Compound	Space group	Theory	Remark	Result
Ga2Ni5Y12	Imm2	r2SCAN meta-GGA	-	total magnetization 0.94 μB per formula unit
CdZn5Fe	Ama2	GAM	another spin order may be lower	total spin moment 1.98 μB per formula unit
inverse Heusler CoMn2Ge	F-43m	DFT (PBEsol)	doubtful	total magnetization per formula unit 3.00 μB
KSiF5·H2O	Cmme	r²SCAN+rVV10	-	total spin moment 0.00 μB per formula unit
SnTiO4	Cmmm	r²SCAN+U	-	net moment 0.00 μB/formula unit
Li7BiS2	I41md	DFT (PBE)	-	net magnetic moment 0.00 μB per formula unit
NiPtCoFe	Pmmm	r2SCAN meta-GGA	-	magnetic moment per formula unit 5.95 μB
CdEuGeS4	Ama2	optB86b-vdW	in its own antiferromagnetic order	total magnetization per formula unit 0.00 μB
NiPr2Ge3	P6/mmm	r2SCAN meta-GGA	4f moments left out	total magnetic moment per formula unit 0.00 μB
ZnMnSr2O2Te2	Cm	HLE17	-	magnetic moment 0.00 μB/formula unit
Li6Sr2Al	C2/m	r²SCAN+rVV10	-	total spin moment per formula unit 0.00 μB
ZrUO5	C2/c	r²SCAN+rVV10	-	magnetic moment 0.00 μB/formula unit
Hg3MgSe4	P-43m	r²SCAN+rVV10	-	total magnetization 0.00 μB per formula unit
Y2AgGa	Amm2	r2SCAN meta-GGA	-	total magnetization 0.34 μB per formula unit
Gd3LaS6	P3m1	RPBE+U	another spin order may be lower	total magnetic moment 21.0 μB per formula unit
Ca2GeO4	Pnma	r²SCAN+rVV10	-	total magnetic moment 0.00 μB per formula unit
Ir6RuFe	Cmmm	DFT (PBEsol)	not the ground state	total spin moment per formula unit 2.42 μB
V2MnCoO7	C2	rev-vdW-DF2	another spin order may be lower	magnetic moment 7.52 μB per formula unit
CuHfSiAs	P4/nmm	r²SCAN+rVV10	-	net moment 0.00 μB/formula unit
FeTlS2	C2/m	r2SCAN meta-GGA	-	total magnetization per formula unit 0.00 μB
GdRbSeS	P2/m	r²SCAN0	another spin order may be lower	total spin moment 7.0 μB per formula unit
Ni3Cs2F8	C2/m	r²SCAN+U	-	net magnetic moment 2.00 μB per formula unit
Cs3SrF5	Amm2	r2SCAN meta-GGA	-	total magnetic moment 0.00 μB per formula unit
Cu2GeTeS2	Imm2	r2SCAN meta-GGA	-	total magnetization per formula unit 0.00 μB